- Ca2TaVO6 (No. 14): r²SCAN ρ_calc 5.83 g/cc, signed distance to the hull of all other phases (positive above) -29 meV per atom, cohesive energy 6.59 eV/atom
- Ag2TiTe3O12 (C2/m): r²SCAN n(Ag 4d) per atom summed over filled states 9.9, centroid of the occupied Ag 4d PDOS (E_VBM = 0) -1.26 eV, n(Ti 3d) per atom summed over filled states 1.9, centroid of the occupied Ti 3d PDOS (E_VBM = 0) -4.05 eV, n(Te 5s) per atom summed over filled states 0.7, centroid of the occupied Te 5s PDOS (E_VBM = 0) -10.68 eV
- Sr3CdPtO6 (No. 167): r²SCAN one-dimensional r.m.s. amplitude of vibration of strontium atoms at 0 K 0.039 angstrom, one-dimensional r.m.s. amplitude of vibration of cadmium atoms at 0 K 0.037 angstrom, one-dimensional r.m.s. amplitude of vibration of platinum atoms at 0 K 0.025 angstrom, one-dimensional r.m.s. amplitude of vibration of oxygen atoms at 0 K 0.057 angstrom
- P63/mmc InSe(0001) deposited on I-42d AgInS2(101): r2SCAN+rVV10 work of separation (WoS) 0.23 J m-2, minimum interfacial distance 3.17 angstrom, interfacial dipole shift -0.18 eV
- Sr2LuOsO6 (No. 14): r²SCAN mean atomic spin moment of osmium including its induced spin density 2.88 μ_B
- Zr4Ga3Ge (Pmm2): r²SCAN ρλ product along the least favorable axis 31.4 ×10⁻¹⁶ Ω m²
- NaCu2AuCl8 (No. 10): r2SCAN+rVV10 volume 23.3 Å3/atom
- Ti3NbSn2C2 (No. 156): r2SCAN+rVV10 shear modulus G 96 GPa, Young's modulus (Y) 241 GPa
- Bi3IrO7 (No. 2), 193Ir Mössbauer resonance: r²SCAN average Mössbauer isomer shift (IS) referenced to iridium metal -0.35 mm/s
- RbK2Cu3Sb2 (No. 166): r2SCAN+rVV10 energy above the convex hull 77 meV per atom, cohesive energy 2.86 eV/atom, ρ_calc 4.42 g/cc, formation energy per atom including spin-orbit coupling -0.278 eV/atom
- Zn6HgSe3Te4 (No. 160): r²SCAN computed smallest valence-to-conduction band gap at the same k-point 0.195 eV
- fluorite-type AmO2: r²SCAN bare plasma frequency ωpl 3.10 eV, rms electron group velocity at EF 2.62 ×10⁵ m/s, resistivity–mean free path product (ρλ) 13.5 ×10⁻¹⁶ Ω m², transport spin polarization 100 %
- CaRuIrC2 (No. 119): r²SCAN orbital-resolved DOS at EF for Ca 3d (eV⁻¹ per Ca atom) 0.20, orbital-resolved DOS at EF for Ru 4d (eV⁻¹ per Ru atom) 0.55, orbital-resolved DOS at EF for Ir 5d (eV⁻¹ per Ir atom) 0.28, orbital-resolved DOS at EF for C 2p (eV⁻¹ per C atom) 0.30
- Ti7Ni6 (No. 166), (0001) in-plane biaxial strain of +1.5%, no out-of-plane cell relaxation: r²SCAN average nearest-neighbor distance 2.530 angstrom, shortest bond length from Ni to its first coordination sphere 2.414 angstrom, distance from Ni to its farthest first-shell neighbor 3.009 angstrom
- NaBi2FeO6 (No. 146): r2SCAN+U stiffness coefficient c15 12.5 GPa
- Ca5Mg4Ga (No. 123): r²SCAN gallium electric field gradient (Vzz) -1.60 ×10²¹ V/m², EFG asymmetry parameter η at the Ga site 0.00, absolute value of the nuclear quadrupole coupling constant of gallium 6.61 MHz, highest nuclear quadrupole resonance frequency of gallium 3.31 MHz